DFT results

CdPbSSe (R3m) by AM05 -> unit cell volume (hexagonal axes) 291.9 Å³, number of formula units Z 3
NiBNBi (P4/nmm) by PBE+D3(BJ) -> unit cell volume (Z = 2) 103.8 Å³
ZrSe (P63/mmc) by r²SCAN -> unit cell volume (4 atoms) 79.94 Å³
AGGS (I-4) by LDA -> unit cell volume (14 atoms) 294.4 Å³
LiZrCu$_{2}$Au$_{2}$ (Imm2) by r²SCAN -> unit cell volume 194.0 Å³, number of atoms in the cell 12
ferrous sulfate (P4$_{2}$/mmc) by r2SCAN+U -> unit cell volume 241.2 Å³, number of atoms in the cell 12
Li$_{2}$ThAu$_{4}$ (I4/mmm) by r²SCAN -> unit cell volume 265.2 Å³, number of formula units Z 2
titanium dioxide (Pnma) by r²SCAN -> unit cell volume 196.3 Å³, number of formula units Z 4
L12 TiRh$_{3}$ by HSE06 -> unit cell volume (Z = 1) 54.96 Å³, volume per atom 13.74 Å³
Zr$_{2}$TiSb (P4/mmm) by SevenNet-l3i5 (machine-learned potential) -> unit cell volume 83.68 Å³, number of atoms in the cell 4
RbAgNi$_{2}$F$_{6}$ (R32) by r2SCAN+U -> unit cell volume (hexagonal axes, Z = 3) 387.3 Å³
TiMo (C2/m) by HSEsol -> unit cell volume 185.2 Å³, number of formula units Z 6
Pd$_{6}$AuSn (C2/m) by r²SCAN -> unit cell volume (Z = 2) 252.0 Å³
Th4Co17Ir3 (P-62m) by r²SCAN -> unit cell volume (24 atoms) 355.0 Å³
AgGaSiSe$_{4}$ (I-4) by HSE06 -> unit cell volume (14 atoms) 350.0 Å³, volume per atom 25.00 Å³
CoAlO3 (R-3) by r2SCAN+U -> unit cell volume (hexagonal axes, 30 atoms) 256.2 Å³
SnGeSc₄Te₈ (C222) by PBEsol (remark: doubtful: it relaxed to a cell whose proportions differ from the given one's by over 8%) -> unit cell volume (28 atoms) 809.9 Å³
KNaNd$_{4}$Co$_{4}$Si$_{4}$ (P4mm) by r2SCAN+rVV10 -> unit cell volume 331.1 Å³, number of formula units Z 1
Ni$_{7}$Ir$_{2}$Cu$_{2}$ (P-1) by r²SCAN -> unit cell volume (11 atoms) 126.6 Å³
CrGe4 (C2) by r²SCAN -> unit cell volume (Z = 6) 552.3 Å³
MgZrN$_{2}$ (Pnma) by PBEsol -> unit cell volume 210.3 Å³, number of formula units Z 4, volume per atom 13.14 Å³
rock-salt gadolinium nitride by SevenNet-0 (machine-learned potential) -> unit cell volume 124.9 Å³, number of formula units Z 4
Mg$_{2}$SnSe$_{4}$ (I-42m) by r²SCAN -> unit cell volume (14 atoms) 404.4 Å³
Li$_{5}$TiN$_{3}$ (C2/m) by r²SCAN -> unit cell volume 343.4 Å³, number of formula units Z 4
Hg4Se2STe (Pm) by r²SCAN -> unit cell volume 240.7 Å³, number of formula units Z 1
V$_{6}$WFe (Amm2) by HSE06 -> unit cell volume 207.4 Å³, number of formula units Z 2
Y7HfB16 (P6/mmm) by r²SCAN -> unit cell volume (Z = 1) 283.9 Å³
SrPbBi$_{4}$O$_{8}$ (Amm2) by PBE -> unit cell volume (28 atoms) 482.9 Å³
Y2TeSe (R3m) by HSE12s -> unit cell volume (hexagonal axes) 314.9 Å³, number of formula units Z 3
AgSn$_{2}$Sb (R3m) by PBEsol -> unit cell volume (hexagonal axes) 312.3 Å³, number of formula units Z 3
ScRhCoSi$_{2}$ (I-4m2) by PBEsol (remark: doubtful: it relaxed to a cell whose proportions differ from the given one's by over 8%) -> unit cell volume (Z = 2) 142.8 Å³
Cr$_{2}$Fe$_{5}$Ni (I4/mmm) by MEAM (force field) -> unit cell volume (16 atoms) 187.7 Å³, volume per atom 11.73 Å³